DFT results

Within r2SCAN, VNi5 (No. 10) is found to have a magnetic moment of 2.05 μB per formula unit.
Sr4LaRh6P6 (No. 229) was studied in r2SCAN, where its magnetic moment equals 0.00 μB per formula unit.